DFT results

* LuNi₂Y [Pmc2₁, orthorhombic]: r2SCAN modulus of rigidity 27 GPa, Young's modulus E 75 GPa
* Bi₂EuMg₂ [P3̄m1, trigonal]: r2SCAN modulus of rigidity 26 GPa, Young's modulus E 64 GPa
* B₃PrSi [Pmmm, orthorhombic], spin-restricted: PBE modulus of rigidity 73 GPa, Young's modulus E 185 GPa
* LaLuAg2Au2 [Imm2]: r2SCAN modulus of rigidity 13 GPa, Young's modulus E 38 GPa
* O₄Pt₃Zn [Cmmm, orthorhombic], spin-restricted: r2SCAN modulus of rigidity 42 GPa, Young's modulus E 118 GPa
* CmFe₄P₁₂ [Im3̄, cubic]: r2SCAN modulus of rigidity 134 GPa, Young's modulus E 316 GPa
* As₂Li₄Yb [R3̄m, rhombohedral]: r2SCAN+rVV10 modulus of rigidity 38.9 GPa, Young's modulus E 90 GPa
* LaS₄Y₃ [I4/mmm, tetragonal]: r2SCAN modulus of rigidity 45 GPa
* GdGe₂Ta₂ [P4/mmm, tetragonal]: r2SCAN modulus of rigidity 76 GPa, Young's modulus E 192 GPa
* BeRuSi [I4mm, tetragonal]: PBE modulus of rigidity 167 GPa, Young's modulus E 398 GPa
* antiperovskite Mn₃NNi: r2SCAN modulus of rigidity 85 GPa, Young's modulus E 212 GPa
* K₆OS₆Si₂ [P2₁/c, monoclinic]: r2SCAN+rVV10 modulus of rigidity 15 GPa, Young's modulus E 38 GPa
* LiAlSi [F-43m]: PBE modulus of rigidity 55 GPa, Young's modulus E 128 GPa
* Os7Ir2Cu [P-6m2]: PBE modulus of rigidity 196 GPa, Young's modulus E 493 GPa
* ClF₂La [Cmcm, orthorhombic]: r2SCAN modulus of rigidity 27 GPa, Young's modulus E 70 GPa
* AuPb₂Rb₃Sn₂ [Pmmn, orthorhombic]: r2SCAN+rVV10 modulus of rigidity 8 GPa, Young's modulus E 20.7 GPa